## Mo$_{3}$CrRh$_{4}$ (space group I4/mmm, tetragonal)
DFT-r2SCAN results
distance to the convex hull: 52 meV per atom
E$_{coh}$: 5.41 eV/atom
DOS(E$_{F}$): 0.51 per eV per atom
bare Sommerfeld coefficient: 9.68 mJ/(mol K²)
theoretical density: 11 g/cm3

## HfZrC2 (space group P4/mmm)
DFT-r2SCAN results
vibrational entropy at 50 K: 3.2 J/(mol K)
vibrational entropy at 100 K: 16.4 J/(mol K)
vibrational entropy at 200 K: 46.8 J/(mol K)
vibrational entropy at 298 K: 73.6 J/(mol K)
vibrational entropy at 600 K: 133.2 J/(mol K)
vibrational entropy at 1000 K: 181.6 J/(mol K)

## W$_{2}$MoNiB$_{3}$ (space group Cmcm, orthorhombic)
DFT-r2SCAN results
distance to the convex hull: 8 meV per atom
E$_{coh}$: 6.87 eV/atom
DOS(E$_{F}$): 0.29 per eV per atom
bare Sommerfeld coefficient: 4.83 mJ/(mol K²)
theoretical density: 12.84 g/cm3
ΔH$_{f}$ (incl. SOC): -0.455 eV/atom

## Ag$_{2}$Ga:Bi (2 Bi_Ga per 9 Ga sites)
DFT-r2SCAN results
remark: it fails the test of stability
volume change on formation from the elements: -5.77 %
formation enthalpy ΔH$_{f}$: 0.0500 eV/atom
decomposition energy (compound minus competing phases): 0.058 eV/atom

## LiGeTaO$_{5}$ (space group P2$_{1}$/c, monoclinic)
DFT-r2SCAN results
vibrational entropy at 50 K: 9.6 J/(mol K)
vibrational entropy at 100 K: 36.0 J/(mol K)
vibrational entropy at 200 K: 95.2 J/(mol K)
vibrational entropy at 298 K: 147.2 J/(mol K)
vibrational entropy at 600 K: 263.2 J/(mol K)
vibrational entropy at 1000 K: 359.2 J/(mol K)

## Y$_{4}$MgFe (space group F$\bar{4}$3m, cubic), double counting: fixed, bands: r2scan, kelvin: 600
r2SCAN+DMFT at 600 K with a fixed double counting results
magnetic-ion contribution to the states at the poorer edge of the DMFT gap (0 if there is no gap or a wide band sets it): 0.00 %
electronic heat capacity coefficient by DMFT: 24.6 mJ/(mol K²)

## delafossite CuAlO2 (space group R-3m), element: Cu
r2SCAN+U, harmonic, at constant volume results
C$_{V}$ at 298 K (harmonic, r²SCAN+U): 70.0 J/(mol K)

## AgScSnS4 (space group Imma)
DFT-r2SCAN results
constant-volume heat capacity at 50 K: 45.5 J/(mol K)
constant-volume heat capacity at 100 K: 95.9 J/(mol K)
constant-volume heat capacity at 200 K: 144.9 J/(mol K)
constant-volume heat capacity at 298 K: 159.6 J/(mol K)
constant-volume heat capacity at 600 K: 170.8 J/(mol K)
constant-volume heat capacity at 1000 K: 172.9 J/(mol K)

## VTi$_{2}$Pt$_{2}$S$_{10}$ (space group P$\bar{3}$m1, trigonal), with the lattice vectors of VSn$_{2}$Pt$_{2}$S$_{10}$
PBEsol+DMFT results
Sommerfeld constant: 57.41 mJ/(mol K²)

## Fe$_{3}$Al (space group Pm$\bar{3}$n, cubic)
DFT-r2SCAN results
distance to the convex hull: 81 meV per atom
E$_{coh}$: 4.50 eV/atom
DOS(E$_{F}$): 0.50 per eV per atom
bare Sommerfeld coefficient: 4.76 mJ/(mol K²)
theoretical density: 6.57 g/cm3
experiment: Fe3Al (DO3, Fm-3m): density 6720 kg/m³ (nominal Fe3Al, alloy listed with about 2.5 wt% Cr and 1 wt% Nb)

## beta-TeO$_{2}$ (space group Pbca, orthorhombic)
r2SCAN+rVV10 results
vibrational entropy at 50 K: 8.1 J/(mol K)
vibrational entropy at 100 K: 21.6 J/(mol K)
vibrational entropy at 200 K: 47.7 J/(mol K)
vibrational entropy at 298 K: 69.3 J/(mol K)
vibrational entropy at 600 K: 114.6 J/(mol K)
vibrational entropy at 1000 K: 151.2 J/(mol K)
experiment: standard entropy 16.8 cal/(mol K) (tellurite, 298.15 K)

## LaZnPO (space group P4/nmm, tetragonal)
DFT-r2SCAN results
constant-volume heat capacity at 50 K: 23.2 J/(mol K)
constant-volume heat capacity at 100 K: 51.6 J/(mol K)
constant-volume heat capacity at 200 K: 79.2 J/(mol K)
constant-volume heat capacity at 298 K: 89.2 J/(mol K)
constant-volume heat capacity at 600 K: 96.8 J/(mol K)
constant-volume heat capacity at 1000 K: 98.8 J/(mol K)

## Cu$_{5}$GaAl$_{2}$ (space group I4/mmm, tetragonal)
DFT-r2SCAN results
distance to the convex hull: 41 meV per atom
E$_{coh}$: 3.85 eV/atom
DOS(E$_{F}$): 0.21 per eV per atom
bare Sommerfeld coefficient: 3.92 mJ/(mol K²)
theoretical density: 7.33 g/cm3

## Mg15V (space group P-6m2)
DFT-r2SCAN results
distance to the convex hull: 42 meV per atom
E$_{coh}$: 1.85 eV/atom
DOS(E$_{F}$): 0.33 per eV per atom
bare Sommerfeld coefficient: 12.3 mJ/(mol K²)
theoretical density: 1.96 g/cm3

## ZnBe$_{15}$O$_{16}$ (space group P$\bar{4}$m2, tetragonal), at: X
r2SCAN, harmonic, at constant volume results
r²SCAN-calculated harmonic lattice heat capacity C$_{v}$ at 298 K: 416 J/(mol K)

## Y$_{12}$Ni$_{5}$Bi (space group Immm, orthorhombic)
DFT-r2SCAN results
distance to the convex hull: 1 meV per atom
E$_{coh}$: 4.53 eV/atom
DOS(E$_{F}$): 0.84 per eV per atom
bare Sommerfeld coefficient: 35.8 mJ/(mol K²)
theoretical density: 5.73 g/cm3
ΔH$_{f}$ (incl. SOC): -0.354 eV/atom